Calculated properties

HfTe$_{3}$ (hafnium tritelluride) [P2$_{1}$/m] | r2SCAN+rVV10 | conventional cell volume: 233.0 Å³ | number of atoms in the cell: 8
Mo4S5Te2Se [Pm] | PBE+D3(BJ) | unit cell volume: 230.5 Å³ | number of formula units Z: 1
ordered Cs$_{1.5}$Li$_{1.5}$P [R$\bar{3}$m] | MACE-MPA-0 (machine-learned potential) | unit-cell volume (hexagonal axes, 24 atoms): 777.9 Å³
BaHfCl$_{6}$ [P4$_{2}$/m] | r2SCAN+rVV10 | conventional cell volume: 493.4 Å³ | number of atoms in the cell: 16